Computed values

We ran r2SCAN+rVV10 on Mg2HfTe4 (P4122) and found that its density is 5.61 g/cc, its signed distance to the hull of all other phases (positive above) is 72 meV atom⁻¹ and its cohesive energy is 3.84 eV atom⁻¹. We ran r2SCAN+rVV10 on KNdTe2(10-14) on top of BP(110) and found that its work of interfacial separation is 0.755 J m-2, its closest atomic contact across the interface is 2.39 Å and its dipole-induced potential shift at the interface is -1.18 eV. When ZnWTi2 (P4/mmm) is calculated with DFT (r2SCAN), the Re ε_r at 633 nm wavelength is 6.1 and the ε_2 at 633 nm is 28. We ran r2SCAN+rVV10 on C16H14N2O4Pb (C2/c) and found that its conduction-band density-of-states effective mass is 9.4 m₀, its N_c at room temperature is 7.2e+20 per cm³, its energy separation between the two lowest conduction bands is 0.00 eV, its m_h is 4.7 m₀, its hole density-of-states effective mass is 5.5 m₀ and its effective density of states for holes at room temperature is 3.3e+20 per cm³. We ran hybrid DFT (HSE06) on CdSiGeO5 (C2/c) and found that its min. optical phonon freq. at Γ (imag. as negative) is 38.43 1/cm. When RhZnTlI6 (P312) (on the lattice of TlCdRhI6) is calculated with PET-MAD-S 1.6 (machine-learned potential), the min. optical phonon freq. at Γ (imag. as negative) is 20.23 1/cm. When La6SbTe5 (C2/m) is calculated with r2SCAN+rVV10, the E_f is -1.81 eV atom⁻¹. We ran r2SCAN+rVV10 on RuBr2Cl2 (Cmmm) and found that its mean atomic volume is 25.0 A^3/atom.